Q: What does optB88-vdW give for PbAl2S4 (I422)?
A: The elastic Debye temperature is 273.8 K.

Task: estimate the PBEsol0+SOC result for Mg2Si2PSb3 (C2).
Answer: elastic Debye temperature 285.5 K

Q: What does DFT-PBEsol give for WRu2Ir (Cmcm)?
A: The elastic Debye temperature is 485.9 K.

Task: estimate the DFT-HSE06 result for Cd5PbS6 (C2/m).
Answer: elastic Debye temperature 275.7 K

Experimentally, Zr (phase not stated) has a Debye temperature of 291 K (calorimetric, from low-temperature heat capacity).
Q: What does DFT-PBEsol give for Zr (Fm-3m)?
A: The elastic Debye temperature is 256.9 K, the elastic constant C11 is 147.6 GPa, the elastic constant C12 is 54.24 GPa, the elastic constant C13 is 85.39 GPa, the elastic constant C33 is 116.7 GPa and the elastic constant C44 is 49.16 GPa.

Task: estimate the rVV10 result for Pt3Se4Te2 (C2/m).
Answer: elastic Debye temperature 205.3 K